Compound, Space group, Method, Result
Cs3Pm2Te6Tm, C2/m, r2SCAN+rVV10, unit cell volume (Z = 2) 951.6 Å³
FrNa2F3, I4/mmm, DFT-r2SCAN, unit cell volume 213.1 Å³; number of formula units Z 2
K2MgB3P5, P21, r2SCAN+rVV10, unit cell volume 401.3 Å³; number of formula units Z 2
KAgSnTe2, Pnma, r2SCAN+rVV10, unit cell volume (20 atoms) 624.4 Å³; volume per atom 31.22 Å³